Calculated properties

## rhombohedral PtAuTe₂ (R3m)
r2SCAN+D4 results
cell volume V (hexagonal axes): 283.1 Å³
number of formula units Z: 3

## monoclinic Nb₂Te₂Se (P2₁/m)
r2SCAN meta-GGA results
cell volume V: 236.5 Å³
number of formula units Z: 2
volume per atom: 23.65 Å³

## K3AsSe3 (P213)
r2SCAN+rVV10 results
cell volume V: 894.6 Å³
number of formula units Z: 4

## monoclinic CaZrF₆ (P2₁/m)
r2SCAN+rVV10 results
cell volume V: 187.8 Å³
number of formula units Z: 2

## B2 PdIn
mBEEF results
cell volume V (Z = 1): 34.45 Å³

## SnGe (I-4m2)
GFN1-xTB (tight binding) results
cell volume V: 79.96 Å³
number of formula units Z: 2

## rhombohedral Lu₂Y₂Pu (R-3m)
DFT (PBE) results
cell volume V (hexagonal axes, 15 atoms): 452.1 Å³

## Ru3Co3Ni2Al4 (P2/m)
DFT (PBEsol) results
cell volume V (12 atoms): 142.8 Å³
volume per atom: 11.90 Å³

## orthorhombic WTeO₆ (Pmma)
rev-vdW-DF2 results
cell volume V (Z = 2): 197.1 Å³
volume per atom: 12.32 Å³

## MnO2 (I41/amd)
r2SCAN+U results
cell volume V: 122.5 Å³
number of formula units Z: 4

## orthorhombic Ti₂CuB₂ (Cmmm)
PET-OMAD-S (machine-learned potential) results
cell volume V (10 atoms): 105.8 Å³
volume per atom: 10.58 Å³

## tetragonal Mn₂Ni₉Zn (P4/mmm)
r2SCAN meta-GGA results
cell volume V (Z = 1): 133.2 Å³

## hcp La (P6₃/mmc)
BLYP results
cell volume V (2 atoms): 81.14 Å³

## orthorhombic HfIrGe (Pnma)
r2SCAN meta-GGA results
cell volume V: 197.2 Å³
number of atoms in the cell: 12

## orthorhombic Y₁₀IrSb₅ (Pmc2₁)
r2SCAN+rVV10 results
cell volume V: 879.4 Å³
number of atoms in the cell: 32
volume per atom: 27.48 Å³

## tetragonal Mo₂RuNi (P4/mmm)
HSE06 hybrid DFT results
cell volume V (Z = 1): 53.99 Å³

## Ti6Nb3FeIr2 (Cmmm)
DFT (PBEsol) results
cell volume V: 366.8 Å³
number of formula units Z: 2

## rhombohedral PbMnZrO₅ (R-3)
r2SCAN+U+rVV10 results
cell volume V (hexagonal axes, 192 atoms): 2344 Å³

## cubic HfCoRhSn (F-43m)
r2SCAN meta-GGA results
cell volume V (Z = 4): 259.0 Å³

## triclinic C₂Cl₁₆Si₆ (P-1)
PET-MAD-S 1.6+D3(BJ) (machine-learned potential) results
cell volume V (Z = 1): 584.8 Å³
volume per atom: 24.36 Å³

## PrSmO2Te (P4/nmm)
r2SCAN meta-GGA results
cell volume V: 211.8 Å³
number of formula units Z: 2

## NaAuTe (P63/mmc)
optB88-vdW results
cell volume V: 165.5 Å³
number of formula units Z: 2

## RbLaGeSeS3 (P21)
r2SCAN+rVV10 results
cell volume V: 392.8 Å³
number of atoms in the cell: 14

## TlCdCl3 (Pm-3m)
DFT (PBE) results
cell volume V (5 atoms): 143.8 Å³

## rhombohedral Mg₂PI (R3m)
DFT (PBEsol) results
cell volume V (hexagonal axes): 291.0 Å³
number of atoms in the cell: 12

## trigonal Pb₂CGe (P3m1)
optB86b-vdW results
cell volume V: 292.9 Å³
number of formula units Z: 3
volume per atom: 24.41 Å³

## tetragonal LaV₂Si₂C (P4/mmm)
DFT (PBEsol) results
cell volume V (Z = 1): 90.32 Å³

## triclinic TlSeS₂ (P1)
r2SCAN+rVV10 results
cell volume V (Z = 2): 224.6 Å³

## orthorhombic YGeSbTe₄ (Pnma)
r2SCAN meta-GGA results
cell volume V (Z = 4): 954.0 Å³

## hexagonal Hf₆NiSe₂ (P-62m)
PET-OMat-S (machine-learned potential) results
cell volume V (9 atoms): 170.9 Å³

## tetragonal YCuGa₃ (I4mm)
DFT (PBEsol) results
cell volume V (Z = 2): 172.4 Å³

## orthorhombic Ta₄CoCu₃Al₄ (Amm2)
r2SCAN meta-GGA results
cell volume V (Z = 2): 341.0 Å³